Simulation summary

CaYAuSe3 (P21/m) by r²SCAN => second-order elastic constant C11 75.2 GPa, second-order elastic constant C12 32.5 GPa, second-order elastic constant C13 40.7 GPa, second-order elastic constant C22 116 GPa, second-order elastic constant C23 31.1 GPa, second-order elastic constant C33 74.2 GPa
Eu2AgAuAs2 (P-6m2), +1% uniaxial strain along [1-100] by PBEsol => a-axis length 4.471 Å, lattice parameter c 7.816 Å, density ρ 9.371 g/cm³, average nearest-neighbour interatomic distance 2.785 Å, smallest first-neighbour distance of europium 3.216 Å, maximum first-shell bond length around europium 3.257 Å